DFT results

Task: estimate the r²SCAN+rVV10 result for Ag$_{2}$HgGeTe$_{3}$S (space group Cm).
Answer: elastic constant (C44) 17.6 GPa, elastic constant (C55) 21.4 GPa, elastic constant (C66) 8.6 GPa, elastic constant (C15) -3.1 GPa, elastic constant (C25) -0.4 GPa and elastic constant (C35) -2.4 GPa

Q: What does HSE give for La on Ca's site in CaSc2O4 (space group Cmcm) (remark: further charges may be stable)?
A: The transition level above valence band (+1/0) is 4.46 eV and the transition level below conduction band (+1/0) is 0.03 eV.

Task: estimate the r²SCAN result for CaPd$_{4}$ (space group I4/m).
Answer: volume 16.7 Å³ per atom

Task: estimate the HSE result for Ge substituting for Si at the PtSi(001)/Si(001) interface (0.84·10¹⁴ at./cm²) (remark: an idealized interface; the same calculation in r2SCAN failed its lab check).
Answer: energy relative to the main interface site (in place of Si, in the interior of Si) 0.14 eV, energy relative to the main interface site (in place of Si, in the third atomic layer of Si) 0.08 eV, energy relative to the main interface site (in place of Si, in the second atomic layer of Si) 0.03 eV, energy relative to the main interface site (in place of Si, in the first atomic layer of Si) 0.00 eV and energy relative to the main interface site (in place of Si, in the interior of PtSi) 0.55 eV

Q: What does r²SCAN give for Na$_{2}$CdZn$_{2}$O$_{4}$ (space group C2/m)?
A: The volume is 13.3 Å³ per atom.

Q: What does r²SCAN + spin-orbit coupling give for electrons in Pd$_{3}$Bi$_{2}$Se$_{2}$ (space group C2/m) (remark: The undoped crystal's own electrons and holes change the coefficient by 10 μV/K or more up to 10²¹ per cm³ at 300 K, up to 10²¹ at 600 K and up to 10²¹ at 900 K, and the second set's often at heavier doping and lower temperature too. Those values hang on the overlap, and on giving electrons and holes the same relaxation time. r2SCAN can close a real gap. HSE06 gives these bands no gap)?
A: The highest power factor over relaxation time (300 K) is 0.66 ×10¹⁰ W/(m K² s), the highest power factor over relaxation time (600 K) is 1.8 ×10¹⁰ W/(m K² s) and the highest power factor over relaxation time (900 K) is 2.7 ×10¹⁰ W/(m K² s).

Q: What does r²SCAN give for SrCo2AsN (space group Cmcm)?
A: The largest spin moment within a sphere is 1.43 μB and the best other order less best altermagnet is -60 meV per magnetic atom.

Task: estimate the r²SCAN result for Sc$_{12}$Ni$_{5}$Zn (space group Immm).
Answer: volume 19.2 Å³ per atom

Q: What does r²SCAN give for AgNi$_{5}$Te$_{8}$ (space group F$\bar{4}$3m)?
A: The permittivity at 633 nm (ε1) is -4.9 and the permittivity at 633 nm (ε2) is 14.

Q: What does HSE give for Cs$_{2}$PbO$_{2}$ (space group P$\bar{1}$)?
A: The calculated least direct gap is 2.69 eV, the calculated band gap with spin-orbit coupling is 2.68 eV, the density is 5.67 g/cm³ and the energy above competing phases is -18 meV/atom.

Task: estimate the r²SCAN + spin-orbit coupling result for MgInGaTe4 (space group I-4).
Answer: undoped carriers of each sign (900 K) 9.1e+15 per cm³

Q: What does r²SCAN+rVV10 give for Cs$_{3}$LaAc$_{2}$S$_{6}$ (space group C2/m)?
A: The gap slope with pressure is -35.0 meV/GPa, the calculated gap slope with log volume is 1.38 eV, the calculated least direct gap slope with log volume is 1.17 eV and the hydrostatic bulk modulus is 39.4 GPa.